Crystal	Symmetry	System	Theory	Result
half-Heusler HfPdSn	F-43m	-	r2SCAN	density 10.60 g/cm³; energy above competing phases -172 meV/atom; cohesive energy 5.35 eV/atom
tetragonal Cu$_{3}$SbSe$_{4}$	I$\bar{4}$2m, #121	Sn-on-Sb substitution (Sn$_{Sb}$), site fraction 1/4	r2SCAN	lattice constant a 5.651 Å; lattice constant c 11.30 Å; mean distance from the doped site to its 4 nearest neighbours 2.579 Å; change in volume per atom -0.399 %
trigonal C$_{3}$HfTa$_{2}$	P$\bar{3}$m1, #164	-	r2SCAN	density of states within about 0.2 eV of the Fermi level 0.249 states/eV per atom
orthorhombic Na$_{3}$O$_{5}$PZn	Pna2$_{1}$, #33	-	r2SCAN	density 3.13 g/cm³; energy above competing phases 45 meV/atom; cohesive energy 4.41 eV/atom